r2SCAN with HSE06 band edges run on B₂S₄Sr in P2₁/c, No. 14, Li atom occupying a Sr lattice site (Li_{Sr}), in the growth that favours it most (remark: further charges may be stable) finished: defect formation energy at the valence band maximum (q = 0) = 1.11 eV, defect formation energy at the valence band maximum (q = -1) = 1.64 eV
r2SCAN+DMFT at 600 K with a fixed double counting, paramagnetic run on FePt₅ in Cmmm, No. 65, double counting: fixed, bands: r2scan, kelvin: 600 finished: energy gap from paramagnetic DMFT = 0.0 eV, local magnetic moment at long times in dynamical mean-field theory = 2.85 μ_B, equal-time local moment from DMFT = 3.007 μ_B
r2SCAN+rVV10 run on Cs₂DySe₄Tm in P2/m, No. 10 finished: energy spacing of the two uppermost valence bands = 0.00 eV
DFT-r2SCAN run on Heusler Ni2MnSb in Fm-3m finished: D(E_F) with spin-orbit interaction = 0.52 per eV per atom
r2SCAN+rVV10 run on PaRb₂Sc₂Te₆ in C2/m, No. 12 finished: onset of opposite-spin states below the top of the valence band = 0.76 eV, width of the fully spin-polarized energy window above the CBM = 0.08 eV
r2SCAN with HSE06 band edges run on wurtzite AlN in P63mc, Pt on Al's site finished: number of unpaired spins in charge state -3 = 0.00
G₀W₀@r2SCAN run on eta-MgZn₂ in P6₃/mmc, No. 194 finished: inelastic lifetime τ of 2 eV electrons in the G0W0 approximation = 10.7 fs, G0W0 electron inelastic mean free path at 2 eV = 11.0 nm, G0W0 electron inelastic mean free path at 5 eV = 2.77 nm, G0W0 quasiparticle lifetime of holes 2 eV below the Fermi level = 12.7 fs, hole λ_inel (2 eV, G₀W₀) = 11.2 nm
DFT-r2SCAN run on Fe₄MoRu in F-43m, No. 216 finished: local magnetic moment on Mo = -0.79 μ_B, local magnetic moment on Fe = 2.61 μ_B, local magnetic moment on Ru = 0.87 μ_B
DFT-r2SCAN run on Cu₃Y₂Zn in Fmmm, No. 69 finished: Y 4d electron count per atom (filled states) = 2.3, Y 4d-band center vs. E_F (occupied states) = -2.23 eV, Cu 3d electron count per atom (filled states) = 9.7, Cu 3d-band center vs. E_F (occupied states) = -3.22 eV, Zn 3d electron count per atom (filled states) = 9.9, Zn 3d-band center vs. E_F (occupied states) = -7.48 eV
DFT-r2SCAN run on Ag₂Cd₄Na in I4/mmm, No. 139 finished: nearest-neighbour spacing d(Ag–Ag) = 2.82 Å, nearest-neighbour spacing d(Cd–Cd) = 2.89 Å, d_NN(Na–Cd) = 3.09 Å
DFT-PBEsol run on CNRuTi in R3m, No. 160 finished: density of states within about 0.2 eV of the Fermi energy = 0.688 states/eV per atom, avg. Fermi velocity v_F = 2.342 10⁵ m/s
HSE06 with spin–orbit coupling run on tantalum phosphide in I4₁md, No. 109 finished: undoped thermopower S at 300 K with relaxation time inversely proportional to the DOS = 45 μV K⁻¹, undoped thermopower S at 600 K with relaxation time inversely proportional to the DOS = 45 μV K⁻¹, undoped thermopower S at 900 K with relaxation time inversely proportional to the DOS = 36 μV K⁻¹